Formula; Symmetry; Theory; Result
CuNaBrI; #156; HSE06; "cell volume V (Z = 1) 127.1 Å³; volume per atom 31.79 Å³"
Ag3Y3Si2Ge; #189; r²SCAN; "cell volume V 182.3 Å³; number of formula units Z 1"
La2NBr2F; #72; r²SCAN; "cell volume V 535.0 Å³; number of atoms in the cell 24; volume per atom 22.29 Å³"
RuWV4; #65; PET-MAD-S 1.6 (machine-learned potential); "cell volume V 165.1 Å³; number of formula units Z 2"
AgSiF5; #15; r²SCAN; "cell volume V (28 atoms) 362.6 Å³; volume per atom 12.95 Å³"
Mo3ZrCs2O12; #155; r²SCAN; "cell volume V (hexagonal axes) 873.7 Å³; number of atoms in the cell 54; volume per atom 16.18 Å³"
Ba4U3O10; C2; r2SCAN+U; "cell volume V 627.0 Å³; number of atoms in the cell 34"
Nb2Zr5N7; #12; PET-OMAD-S (machine-learned potential); cell volume V (Z = 2) 319.8 Å³
TaRb3SeTe3; #160; PET-OMat-S (machine-learned potential); "cell volume V (hexagonal axes) 1052 Å³; number of formula units Z 3; volume per atom 43.85 Å³"
Mg3N2; C2/m; r²SCAN; "cell volume V (Z = 4) 247.4 Å³; volume per atom 12.37 Å³"
HgSnS2; #164; r2SCAN+D3(BJ)-ATM; "cell volume V 103.1 Å³; number of formula units Z 1; volume per atom 25.78 Å³"
FeK3O4; #62; r2SCAN+U; "cell volume V (Z = 4) 537.9 Å³; volume per atom 16.81 Å³"